According to r²SCAN+U, Cs2PuI2Br4 (C2/m) has a largest spin magnetic moment in an atom-centered sphere of 4.10 μB.
At the r2SCAN level, Mn$_2$Pd$_7$Au$_3$ (#69) shows a largest spin magnetic moment in an atom-centered sphere of 4.27 μB.
At the r²SCAN+U level, Ca$_2$TiTaO$_6$ (#12) shows a largest spin magnetic moment in an atom-centered sphere of 0.65 μB.
According to r2SCAN, CoGa2S4 (I-42m) has a largest spin magnetic moment in an atom-centered sphere of 2.32 μB.
According to r2SCAN, Zr$_2$VS$_4$ (#12) has a largest spin magnetic moment in an atom-centered sphere of 2.04 μB.
According to r2SCAN, Sc2CrAlC (P4/mmm) has a largest spin magnetic moment in an atom-centered sphere of 2.19 μB.
At the r²SCAN+rVV10 level, Cs$_3$Pb$_2$NpTe$_6$ (#12) shows a largest spin magnetic moment in an atom-centered sphere of 3.17 μB.
According to r2SCAN, V$_3$Mn$_8$In (#156) has a largest spin magnetic moment in an atom-centered sphere of 3.31 μB.
At the r2SCAN level, Ce$_2$InGe$_2$ (#127) shows a largest spin magnetic moment in an atom-centered sphere of 0.93 μB and a total energy of the lowest non-AM ordering minus that of the lowest AM ordering of -2.6 meV per magnetic atom.
According to r2SCAN, Sc$_4$AuC$_2$ (#63) has a largest spin magnetic moment in an atom-centered sphere of 0.18 μB.
At the r²SCAN+U+rVV10 level, Cs2TlMnCl6 (Fm-3m) shows a largest spin magnetic moment in an atom-centered sphere of 4.27 μB.
According to r²SCAN+U, CaFeSi2O6 (C2/c) has a largest spin magnetic moment in an atom-centered sphere of 3.48 μB.
According to r²SCAN+U, Li$_4$Fe$_3$AlO$_8$ (#166) has a largest spin magnetic moment in an atom-centered sphere of 3.99 μB.
According to r2SCAN, Ti4Cr2In5 (P2/m) has a largest spin magnetic moment in an atom-centered sphere of 2.58 μB.
According to r²SCAN+U+rVV10, RbZnTiCl$_6$ (#5) has a largest spin magnetic moment in an atom-centered sphere of 0.83 μB.
At the r2SCAN level, Ag$_3$OsBr$_2$F$_6$ (#12) shows a largest spin magnetic moment in an atom-centered sphere of 1.38 μB.
According to r²SCAN+rVV10, Ba$_4$PuS$_6$ (#167) has a largest spin magnetic moment in an atom-centered sphere of 3.98 μB, a mean spin splitting ⟨ΔE$_s$⟩ of the filled bands (topmost 1 eV) of 0.012 eV, a splitting between spin-up and spin-down bands averaged over the bottom 1 eV of empty states of 0.002 eV and a total energy of the lowest non-AM ordering minus that of the lowest AM ordering of 0.5 meV per magnetic atom.
According to r2SCAN, NbVNi2 (P4/mmm) has a largest spin magnetic moment in an atom-centered sphere of 0.72 μB.
At the r2SCAN level, V$_4$GaSiN$_2$ (#187) shows a largest spin magnetic moment in an atom-centered sphere of 0.82 μB and a total energy of the lowest non-AM ordering minus that of the lowest AM ordering of -5.2 meV per magnetic atom.
According to r2SCAN, V5Sn (Cmmm) has a largest spin magnetic moment in an atom-centered sphere of 1.00 μB.
At the r2SCAN level, Ca$_2$MnPt$_4$Ge$_3$ (#115) shows a largest spin magnetic moment in an atom-centered sphere of 3.93 μB.
According to r2SCAN, YSc4Zr (Amm2) has a largest spin magnetic moment in an atom-centered sphere of 0.27 μB.
According to r²SCAN+U, TiVMoO$_6$ (#102) has a largest spin magnetic moment in an atom-centered sphere of 1.45 μB, a mean spin splitting ⟨ΔE$_s$⟩ of the filled bands (topmost 1 eV) of 0.115 eV, a splitting between spin-up and spin-down bands averaged over the bottom 1 eV of empty states of 0.095 eV and a total energy of the lowest non-AM ordering minus that of the lowest AM ordering of 3.3 meV per magnetic atom.
According to r2SCAN, Ti$_3$Co$_4$Cu (#166) has a largest spin magnetic moment in an atom-centered sphere of 1.19 μB.